Experimental results

[lab-measured] Al67Pd23Re10 (icosahedral quasicrystal): Sommerfeld coefficient = 0.3 ×10⁻⁴ k_B/K per atom